r2SCAN meta-GGA run on CaInGaO4 [Cmcm] finished: ΔE(VB1–VB2) = 0.00 eV
r2SCAN meta-GGA run on Ni9AlSi2 [P4/mmm] finished: modulus of rigidity (G) = 116 GPa, E-modulus = 297 GPa, Poisson's ratio = 0.28, crystal density = 8.00 g/cm3, B = 227 GPa, universal anisotropy factor AU = 0.41
DFT (PBEsol) run on Li2SiS3 [Cmc21], at 6 GPa (remark: without LO-TO splitting) finished: top zone-centre optical mode = 618 cm⁻¹
r²SCAN+rVV10 run on TlBaTeBr [R-3m] finished: EFG tensor eigenvalue Vzz for Te = -6.23 ×10²¹ V/m², Te quadrupolar asymmetry parameter ηQ = 0.00, EFG tensor eigenvalue Vzz for Br = 0.21 ×10²¹ V/m², Br quadrupolar asymmetry parameter ηQ = 0.00, magnitude of CQ(Br) = 1.57 MHz, highest Br NQR frequency = 0.784 MHz
HSE06 with spin-orbit coupling run on AgAs3 [I-42d] finished: k-space distance between the Weyl points nearest EF (HSE06) = 0.00 Å⁻¹, log10 conduction-band electron density (cm⁻³, HSE06, T = 300 K) = 17.9
r²SCAN+U shifted to the HSE06 gap run on BaMn(SO4)2 [R-3] finished: n⊥c (λ = 589 nm) = 1.69, RI at 589 nm (along c) = 1.68
r²SCAN+rVV10 run on melt-quenched amorphous HfO2-doped Ta2O5 (21.4 mol% HfO2) (remark: a learned potential made the glass) finished: mass per unit volume = 7.610 g/cm3, E-modulus = 96.859 GPa, mean coordination of the cations = 5.672, mean nearest-neighbour bond distance = 1.972 angstrom, formation energy per atom = -3.093 eV per atom
N12 run on Mg2NbIr(110) surface [F-43m], 13.5 Å thick film (remark: doubtful: it includes the strain energy of another functional's geometry) finished: surface energy γ = 2.03 J m-2
HSE06, of the electrons alone, at long wavelengths run on alpha-bismuth tantalate finished: optical anisotropy Δn = 0.048, refraction index = 2.223
HSE06+D3 run on CuC3NH4I [P-1], two-dimensional structure, 2-layer finished: cleavage energy Ecl = 0.20 J m-2
r²SCAN with spin-orbit coupling, self-consistent run on Mn4Co2Bi [Cmcm] finished: MAE per unit volume K in r2SCAN with self-consistent spin-orbit coupling = 0.32 MJ/m³, magnetocrystalline anisotropy energy per magnetic site in r2SCAN with self-consistent spin-orbit coupling = 0.039 meV
r²SCAN+rVV10 run on orthorhombic GeS [Pnma], at 300 K finished: median velocity of phonons carrying heat along the best-conducting direction = 1.9 km/s, median heat-carrier lifetime in the most thermally conductive direction = 9.8 ps
AFQMC on cohesion (with the RPA's size correction) run on lithium niobate-type zinc metagermanate finished: atomisation energy per atom calculated with AFQMC = 4.48 eV per atom, correlation fraction of the cohesive energy (E_coh^corr/E_coh) = 44 %
r2SCAN meta-GGA run on SrSc2Pd9 [R-3m] finished: real part ε1 of the complex permittivity for 633 nm light = -6.5, imaginary part of the dielectric function at 633 nm = 20
r2SCAN meta-GGA run on chalcopyrite copper aluminium diselenide finished: Pugh ratio (K/G) = 2.28, longitudinal sound velocity vL = 4.89 km/s, vt = 2.57 km/s, vm = 2.87 km/s, Debye temperature (ΘD) = 307 K, κL,min = 0.72 W m-1 K-1
r2SCAN meta-GGA run on Na2Au2Si [C2/c] finished: ρλ along the worst axis = 40.8 ×10⁻¹⁶ Ω m²